{"compound": "rhombohedral Bi3GaSe6", "space_group": "R3m, #160", "system": "on the lattice of Bi3InSe6", "method": "rVV10", "calculated band gap [eV]": 0.2}